Simulation summary

Compound & Space group & Method & Result \\
\hline
hexagonal WReS$_4$ & P$\bar{6}$m2, hexagonal & r2SCAN+D3(BJ) & conventional cell volume 107.8 Å³; number of atoms in the cell 6 \\
tetragonal LaCoGa$_5$ & P4/mmm, tetragonal & HSE03 & conventional cell volume (Z = 1) 129.6 Å³; volume per atom 18.51 Å³ \\
Ca2PdH4 & I4/mmm & r2SCAN+rVV10 & conventional cell volume 171.4 Å³; number of atoms in the cell 14; volume per atom 12.24 Å³ \\
skutterudite CoAs$_3$ & - & vdW-DF-cx & conventional cell volume (32 atoms) 545.6 Å³ \\
H2CdO2 & P3m1 & SevenNet-0+D3(BJ) (machine-learned potential) & conventional cell volume 53.84 Å³; number of atoms in the cell 5 \\
orthorhombic Nb$_2$Ru$_3$Al & Cmmm, orthorhombic & r2SCAN & conventional cell volume (Z = 2) 179.4 Å³ \\
hcp Hf & P6$_3$/mmc, hexagonal & r2SCAN & conventional cell volume (2 atoms) 44.70 Å³ \\
thortveitite-type In2Ge2O7 & C2/m & PBEsol & conventional cell volume (22 atoms) 286.5 Å³ \\
Ba3La3LuO9 & R3 & SevenNet-l3i5 (machine-learned potential) & conventional cell volume (hexagonal axes) 925.1 Å³; number of formula units Z 3; volume per atom 19.27 Å³ \\
orthorhombic La$_3$Zn$_4$Sn$_4$ & Immm, orthorhombic & r2SCAN & conventional cell volume 547.6 Å³; number of atoms in the cell 22 \\
cubic TaNbMoCr & F$\bar{4}$3m, cubic & r2SCAN & conventional cell volume (16 atoms) 254.2 Å³ \\
AgScS2 & P3m1 & r2SCAN+rVV10 & conventional cell volume 82.37 Å³; number of atoms in the cell 4 \\